DFT results

hexagonal FeGe, at 300 K | r2SCAN meta-GGA (remark: metallic, and in good metals electrons carry most of the heat; the lattice part leaves out scattering by electrons, so may be too high) | lattice thermal conductivity within one 100 nm grain (a): 6.0 W/(m K) | lattice thermal conductivity within one 100 nm grain (b): 6.0 W/(m K) | lattice thermal conductivity within one 100 nm grain (c): 7.3 W/(m K)
P₂Te₃O₁₁ (P2₁/c) | r2SCAN meta-GGA | elastic constant (C11): 84.6 GPa | elastic constant (C12): 11.9 GPa | elastic constant (C13): 25.3 GPa | elastic constant (C22): 93.5 GPa | elastic constant (C23): 2.5 GPa | elastic constant (C33): 81.1 GPa
YZr₂In (Cmcm) | r2SCAN meta-GGA | field gradient Vzz (Y): -2.11 ×10²¹ V/m² | field gradient's asymmetry (Y): 0.52 | field gradient Vzz (In): 8.67 ×10²¹ V/m² | field gradient's asymmetry (In): 0.48 | quadrupole coupling size (In): 162 MHz | highest NQR line (In): 26.5 MHz
LaPd (Cmcm) | r2SCAN meta-GGA | lowest optical phonon at the zone centre (negative if imaginary): 65.83 cm⁻¹
CaAl₂O₄ (P2₁) | r2SCAN+rVV10 | static dielectric constant: 8.6
GaIrS₃ (P2₁/m) | HSE06 hybrid DFT | calculated band gap: 1.93 eV
SrF₄ (C2/m) | r2SCAN meta-GGA | elastic constant (C46): 7.9 GPa
AgSbF6 (P-31c) | r2SCAN meta-GGA | electrons per atom (filled shells, Ag 4d): 9.9 | band centre from the valence band top (filled shells, Ag 4d): -0.46 eV | electrons per atom (filled shells, Sb 5s): 0.6 | band centre from the valence band top (filled shells, Sb 5s): -9.49 eV | electrons per atom (filled shells, Sb 5p): 0.8 | band centre from the valence band top (filled shells, Sb 5p): -6.36 eV